First-principles data

Br2 I4 Np1 Rb2 (C2/m) / r2SCAN+rVV10 / DOS effective mass m$_{d}$* of the conduction band: 4.7 mₑ / effective DOS N$_{c}$ (T = 300 K): 2.5e+20 cm^-3 / separation between the lowest conduction band and the next one of the same spin: 0.00 eV / separation between the spin-up and spin-down conduction band minima: 0.76 eV / m$_{h}$: 1.8 mₑ / m$_{h}$* (DOS): 1.3 mₑ
Li4PmTm3Te8 (R-3m) / r2SCAN+rVV10 / DOS effective mass m$_{d}$* of the conduction band: 0.93 mₑ / effective DOS N$_{c}$ (T = 300 K): 2.3e+19 cm^-3 / energy separation between the two lowest conduction bands: 0.00 eV / m$_{h}$: 0.58 mₑ / m$_{h}$* (DOS): 1.8 mₑ / effective DOS N$_{v}$ (T = 300 K): 6.1e+19 cm^-3
Ba2 Ga1 O6 W1 (R$\bar{3}$m) / r2SCAN+U / DOS effective mass m$_{d}$* of the conduction band: 14 mₑ / effective DOS N$_{c}$ (T = 300 K): 1.3e+21 cm^-3 / separation between the lowest conduction band and the next one of the same spin: 0.00 eV / separation between the spin-up and spin-down conduction band minima: 0.40 eV / m$_{h}$: 4.2 mₑ / m$_{h}$* (DOS): 7.6 mₑ
Ba4 Mn2 O9 Sr1 (P321) / r2SCAN+U / DOS effective mass m$_{d}$* of the conduction band: 13 mₑ / effective DOS N$_{c}$ (T = 300 K): 1.1e+21 cm^-3 / separation between the lowest conduction band and the next one of the same spin: 0.00 eV / m$_{h}$: 7.9 mₑ / m$_{h}$* (DOS): 5.3 mₑ / effective DOS N$_{v}$ (T = 300 K): 3.1e+20 cm^-3
As1 K1 Sn1 (P6$_{3}$mc) / r2SCAN+rVV10 / DOS effective mass m$_{d}$* of the conduction band: 0.12 mₑ / effective DOS N$_{c}$ (T = 300 K): 1e+18 cm^-3 / energy separation between the two lowest conduction bands: 0.57 eV / m$_{h}$: 0.41 mₑ / m$_{h}$* (DOS): 1.2 mₑ / effective DOS N$_{v}$ (T = 300 K): 3.5e+19 cm^-3
Fe1 Na1 O8 Ti3 (Cm) / r2SCAN+U / DOS effective mass m$_{d}$* of the conduction band: 10 mₑ / effective DOS N$_{c}$ (T = 300 K): 8.3e+20 cm^-3 / separation between the lowest conduction band and the next one of the same spin: 0.01 eV / m$_{h}$: 6.0 mₑ / m$_{h}$* (DOS): 9.2 mₑ / effective DOS N$_{v}$ (T = 300 K): 7e+20 cm^-3
Cr1 F1 La1 O4 (C2/m) / DFT (r2SCAN) / DOS effective mass m$_{d}$* of the conduction band: 2.2 mₑ / effective DOS N$_{c}$ (T = 300 K): 8.4e+19 cm^-3 / energy separation between the two lowest conduction bands: 0.13 eV / m$_{h}$: 7.0 mₑ / m$_{h}$* (DOS): 7.8 mₑ / effective DOS N$_{v}$ (T = 300 K): 5.5e+20 cm^-3
Cs1 S4 Ti1 Y1 (P2$_{1}$/m) / r2SCAN+rVV10 / DOS effective mass m$_{d}$* of the conduction band: 3.9 mₑ / effective DOS N$_{c}$ (T = 300 K): 1.9e+20 cm^-3 / energy separation between the two lowest conduction bands: 0.06 eV / m$_{h}$: 1.4 mₑ / m$_{h}$* (DOS): 3.0 mₑ / effective DOS N$_{v}$ (T = 300 K): 1.3e+20 cm^-3